{"compound": "tetragonal intermetallic WMoSn", "space_group": "I4/mmm", "system": "at p = 3 GPa", "method": "LDA (VWN)", "density of states within about 0.2 eV of the Fermi level [states/eV per atom]": 0.349}
{"compound": "TaWMo3", "space_group": "Cm", "system": "-1.2% biaxial strain in the (001) plane", "method": "GGA-PBEsol", "density of states within about 0.2 eV of the Fermi level [states/eV per atom]": 0.468, "energy relative to the unstrained cell [meV/atom]": 6.026, "mean in-plane stress, positive in tension [GPa]": -4.877}
{"compound": "orthorhombic intermetallic TaNi5", "space_group": "Cmmm", "system": "-1.5% equibiaxial strain in (001)", "method": "r²SCAN+rVV10", "density of states within about 0.2 eV of the Fermi level [states/eV per atom]": 0.774, "energy relative to the unstrained cell [meV/atom]": 5.252, "mean in-plane stress, positive in tension [GPa]": -4.971}
{"compound": "rhombohedral intermetallic LaCu2Ga", "space_group": "R-3m", "method": "AM05", "density of states within about 0.2 eV of the Fermi level [states/eV per atom]": 0.689, "mean Fermi velocity [10⁵ m/s]": 4.105, "energy relative to the P63/mmc structure [meV/atom]": -4.94}
{"compound": "monoclinic Sc6AsS5(010) slab", "space_group": "C2/m", "system": "16.5 Å thick film", "method": "r²SCAN+rVV10", "density of states within about 0.2 eV of the Fermi level [states/eV per atom]": 0.450}
{"compound": "orthorhombic copper indium tin antimonide (Cu4InSn2Sb)", "space_group": "Pmm2", "method": "N12", "density of states within about 0.2 eV of the Fermi level [states/eV per atom]": 0.363}
{"compound": "cubic intermetallic HfIrSn(110) slab", "space_group": "F-43m", "system": "8.9 Å thick film", "method": "optB88-vdW", "density of states within about 0.2 eV of the Fermi level [states/eV per atom]": 0.970}
{"compound": "orthorhombic intermetallic FeMnNi3", "space_group": "Cmcm", "system": "at p = 10 GPa", "method": "TM", "density of states within about 0.2 eV of the Fermi level [states/eV per atom]": 0.665, "spin polarisation near the Fermi level [%]": -59.28, "largest spin moment on one atom [μB]": 3.355}
{"compound": "orthorhombic intermetallic Nb5Ag", "space_group": "Cmmm", "system": "uniaxially strained by +0.8% along [001]", "method": "TASK", "density of states within about 0.2 eV of the Fermi level [states/eV per atom]": 0.849}
{"compound": "monoclinic Ir2ZrSSe5", "space_group": "Cm", "system": "at p = 1.5 GPa", "method": "optB86b-vdW", "density of states within about 0.2 eV of the Fermi level [states/eV per atom]": 0.477}
{"compound": "DyIrSi3", "space_group": "I4mm", "system": "-2% uniaxial strain along [100]", "method": "PBEsol+SOC", "density of states within about 0.2 eV of the Fermi level [states/eV per atom]": 1.536, "largest spin moment on one atom [μB]": 4.501, "largest orbital moment on one atom, in size [μB]": 2.803, "experiment": "unstrained DyIrSi3 (I4mm): ordered moment 8.7 μB (for Dy, average moment, incommensurate modulated structure, 161Dy Mossbauer)"}
{"compound": "Cd5Cu", "space_group": "P4/mmm", "method": "MS-PBEl", "density of states within about 0.2 eV of the Fermi level [states/eV per atom]": 0.359}
{"compound": "La2Cu2AlGa5", "space_group": "Amm2", "system": "-2.4% uniaxial strain along [001]", "method": "r²SCAN", "density of states within about 0.2 eV of the Fermi level [states/eV per atom]": 0.363, "energy relative to the unstrained cell [meV/atom]": 3.159, "uniaxial stress, positive in tension [GPa]": -1.985}
{"compound": "NbTiN", "space_group": "P31m", "method": "r²SCAN", "density of states within about 0.2 eV of the Fermi level [states/eV per atom]": 0.402}
{"compound": "hexagonal scandium palladium silicide (ScPd6Si2)", "space_group": "P-62m", "method": "r²SCAN-L", "density of states within about 0.2 eV of the Fermi level [states/eV per atom]": 0.232}
{"compound": "C54 TiGe2", "space_group": "Fddd", "system": "-1.5% uniaxial strain along [001], other dimensions held", "method": "LDA", "density of states within about 0.2 eV of the Fermi level [states/eV per atom]": 0.355, "energy relative to the unstrained cell [meV/atom]": 3.533, "uniaxial stress, positive in tension [GPa]": -5.478}